When the Y 3d core level of Y13Ru2 (P-1) (reference: yttrium, in space group 194) is calculated with r²SCAN, the binding energy from the Fermi level is 155.99 eV, the binding energy shift is 0.19 eV, the initial state part of the shift is 0.17 eV and the screening part of the shift is 0.03 eV.
When the Ca 2p3/2 core level of tetragonal CaCu2Al2 (I4/mmm) is calculated with HSE06, the binding energy from the Fermi level is 344.55 eV.